Within r²SCAN+SOC, CB electrons in Ca<sub>4</sub>(CN<sub>2</sub>)N<sub>2</sub> (Pnma) is found to have a S (600 K, doping 1e+18 cm⁻³) of -516 μV/K, a S (600 K, doping 1e+19 cm⁻³) of -320 μV/K and a S (600 K, doping 1e+20 cm⁻³) of -141 μV/K.